formula; space group; method; result
tetragonal Ba₃Co₄Rh₄Sn₈Sr; #107; GGA-PBEsol; "unit cell volume 855.7 Å³; number of formula units Z 2"
Sc3ZnO; P63/m; r²SCAN; "unit cell volume 166.9 Å³; number of formula units Z 2; volume per atom 16.69 Å³"
tetragonal EuRhSi; #129; GGA-PBE; "unit cell volume (6 atoms) 122.6 Å³; volume per atom 20.44 Å³"
antiperovskite La₃NSn; -; r²SCAN+rVV10; "unit cell volume 131.8 Å³; number of atoms in the cell 5; volume per atom 26.37 Å³"